{"formula": "NbV₂In", "sg": "Fm-3m", "xc": "DFT (r2SCAN)", "unit cell volume [Å³]": 271.0, "number of atoms in the cell": 16}
{"formula": "Li₃Ru", "sg": "P6₃/mmc", "xc": "HSE03", "remark": "doubtful", "unit cell volume (8 atoms) [Å³]": 112.2, "volume per atom [Å³]": 14.03}
{"formula": "LuCd2TaO6", "sg": "C2/m", "xc": "r2SCANh", "unit cell volume (20 atoms) [Å³]": 253.6, "volume per atom [Å³]": 12.68}
{"formula": "HgS₂", "sg": "Pnnm", "xc": "DFT (r2SCAN)", "unit cell volume (6 atoms) [Å³]": 153.1}
{"formula": "YAlO₃", "sg": "Imma", "xc": "DFT (PBEsol)", "unit cell volume [Å³]": 201.5, "number of formula units Z": 4}
{"formula": "SrCoMnN₂", "sg": "R3", "xc": "DFT (r2SCAN)", "unit cell volume (hexagonal axes, 45 atoms) [Å³]": 634.9}
{"formula": "CdP4", "sg": "P21/c", "xc": "DFT (r2SCAN)", "unit cell volume (Z = 2) [Å³]": 206.9, "volume per atom [Å³]": 20.69}
{"formula": "FeCo₅Ga₄", "sg": "P4/mmm", "xc": "DFT (r2SCAN)", "unit cell volume (10 atoms) [Å³]": 116.4, "volume per atom [Å³]": 11.64}
{"formula": "La₂SbS", "sg": "Imma", "xc": "DFT (r2SCAN)", "unit cell volume [Å³]": 974.7, "number of formula units Z": 8, "volume per atom [Å³]": 30.46}
{"formula": "Lu₂FeGaC", "sg": "P4/mmm", "xc": "DFT (r2SCAN)", "unit cell volume (5 atoms) [Å³]": 82.71}
{"formula": "Tb₂Dy₃S₆", "sg": "C2/m", "xc": "DFT (r2SCAN)", "unit cell volume (Z = 2) [Å³]": 501.2, "volume per atom [Å³]": 22.78}
{"formula": "Ba₂Pd₂Cd", "sg": "Immm", "xc": "DFT (r2SCAN)", "unit cell volume (10 atoms) [Å³]": 280.5}
{"formula": "Ge₂SnS₂Se", "sg": "P3m1", "xc": "PET-OMat-S (machine-learned potential)", "unit cell volume [Å³]": 141.0, "number of atoms in the cell": 6, "volume per atom [Å³]": 23.50}
{"formula": "wurtzite-derived BeSiN₂", "xc": "MACE-MPA-0 (machine-learned potential)", "unit cell volume (16 atoms) [Å³]": 136.2}
{"formula": "MgHf₂B₃", "sg": "P-3m1", "xc": "DFT (r2SCAN)", "unit cell volume [Å³]": 155.9, "number of atoms in the cell": 12}
{"formula": "Sn₂C", "sg": "I-4m2", "xc": "DFT (r2SCAN)", "unit cell volume (12 atoms) [Å³]": 263.6, "volume per atom [Å³]": 21.97}
{"formula": "La₆(NH₂)₂As₅", "sg": "C2/m", "xc": "rev-vdW-DF2", "unit cell volume [Å³]": 755.5, "number of atoms in the cell": 34}
{"formula": "TmAgW₂O₈", "sg": "I-4", "xc": "DFT (r2SCAN)", "unit cell volume [Å³]": 302.6, "number of atoms in the cell": 24}
{"formula": "AlAg", "sg": "P4/mmm", "xc": "PBE+D3(BJ)", "unit cell volume (Z = 1) [Å³]": 32.36, "volume per atom [Å³]": 16.18}
{"formula": "SrCu₂O₂", "sg": "I4₁/amd", "xc": "DFT (r2SCAN)", "unit cell volume (20 atoms) [Å³]": 291.8}
{"formula": "Ti₄IrPt₃Ge₄", "sg": "P-43m", "xc": "DFT (r2SCAN)", "unit cell volume (Z = 1) [Å³]": 210.0, "volume per atom [Å³]": 17.50}
{"formula": "C2H6Br2S", "sg": "P21/c", "xc": "r2SCAN+rVV10", "unit cell volume [Å³]": 598.0, "number of atoms in the cell": 44}
{"formula": "tetragonal Ru₂Ge₃", "xc": "r2SCANh", "unit cell volume [Å³]": 301.6, "number of atoms in the cell": 20, "volume per atom [Å³]": 15.08}
{"formula": "α-NaFeO2-type SrHfN₂", "sg": "R-3m", "xc": "r2SCAN+rVV10", "unit cell volume (hexagonal axes, 12 atoms) [Å³]": 169.8}
{"formula": "Fe4SbAs", "sg": "Imma", "xc": "PET-OMat-S (machine-learned potential)", "unit cell volume (24 atoms) [Å³]": 351.4}
{"formula": "cubic antiperovskite Sr₃GeO", "sg": "Pm-3m", "xc": "DFT (PBEsol)", "unit cell volume (Z = 1) [Å³]": 124.9}
{"formula": "Mo₄ReSi₃", "sg": "I4/mcm", "xc": "DFT (r2SCAN)", "unit cell volume [Å³]": 451.5, "number of formula units Z": 4, "volume per atom [Å³]": 14.11}
{"formula": "Ni2Al5", "sg": "C2/c", "xc": "PET-OMat-S (machine-learned potential)", "unit cell volume (28 atoms) [Å³]": 405.2}
{"formula": "LaAu2Al3", "sg": "C2/m", "xc": "DFT (r2SCAN)", "unit cell volume (Z = 6) [Å³]": 721.1}
{"formula": "B31 NiSi", "xc": "DFT (PBE)", "unit cell volume [Å³]": 97.80, "number of atoms in the cell": 8}
{"formula": "A15 V₃Si", "sg": "Pm-3n", "xc": "DFT (r2SCAN)", "unit cell volume (8 atoms) [Å³]": 102.3}
{"formula": "InPS4", "sg": "I-4", "xc": "DFT (PBE)", "unit cell volume (Z = 2) [Å³]": 314.2}